{"compound": "Al2 Hf1 Ti1", "space_group": "P4/mmm", "method": "HSE06 hybrid DFT", "unit-cell volume [Å³]": 69.94, "number of formula units Z": 1}
{"compound": "molybdenum oxide dibromide", "space_group": "P42/mcm", "method": "r2SCAN+U+rVV10", "unit-cell volume (Z = 4) [Å³]": 369.3}
{"compound": "Hf3SiC", "space_group": "Pm-3m", "method": "r2SCAN meta-GGA", "unit-cell volume (5 atoms) [Å³]": 85.79}
{"compound": "Be1 Hg1 S4 Zn2", "space_group": "R3m", "method": "DFT-LDA", "unit-cell volume (hexagonal axes) [Å³]": 447.9, "number of atoms in the cell": 24, "volume per atom [Å³]": 18.66}